First-principles data

wurtzite zinc(II) oxide | Tersoff (force field) | unit cell volume 47.17 Å³ | number of formula units Z 2 | volume per atom 11.79 Å³
MgTiN2 (Pnma) | HSE | cell volume V (Z = 4) 181.5 Å³